Simulation summary

Crystal, Symmetry, Functional, Remark, Total magnetic moment [μB per formula unit]
NaSrSb, P6̄2m, r2SCAN+rVV10, -, 0.00
LuVMn₆O₁₂, C2/m, r2SCAN, another spin order may be lower, 26.0
FeRh₂Sb, I4/mmm, r2SCAN, -, 3.59
LiPd₂H, R3̄m, r2SCAN, -, 0.00
KHgAs, P4/nmm, r2SCAN, -, 0.00
Cr4Fe8AlGa3, P-43m, PBEsol, doubtful; another spin order may be lower, 9.85
GdPdAuIn, P4/nmm, r2SCAN, -, 7.34
Mg₅Hg₂Ga, I4/mcm, r2SCAN, -, 0.00
Sm3Ni3Sb4, I-43d, r2SCAN, 4f moments left out, 0.00
Ti₂Si₂O₇, P1̄, r2SCAN+U, -, 0.00
Ag₃Co, I4/mmm, LDA (VWN), not the ground state, 1.62
Heusler ScCu₂Al, -, r2SCAN, -, 0.00
double perovskite Sr₂YIrO₆, P2₁/c, r2SCAN, -, 2.0
Co₂NiIn, I4/mmm, rSCAN, another spin order may be lower, 3.87
SrSnSe₂, P2₁/c, r2SCAN+rVV10, -, 0.00
UNi, I2₁3, r2SCAN, -, 1.1
MnCoPt₄Ni₈, P1̄, r2SCAN, another spin order may be lower, 13.23
RhCo3Ag3Cu, P-4m2, LDA, another spin order may be lower, 5.70
cobalt disulfide, Pa3̄, PBEsol, -, 0.84
GdTlMo₂O₈, P4/nnc, PBE+U, another spin order may be lower, 7.00
AlVMoO₇, P1̄, r2SCAN, -, 0.00
K₂W₃Mo₃S₆, P6̄, r2SCAN, -, 0.00
LiEu₂Pd₄Si₃, P4̄m2, r2SCAN, -, 0.00
orthorhombic silver gallium sulfide, -, r2SCAN+rVV10, -, 0.00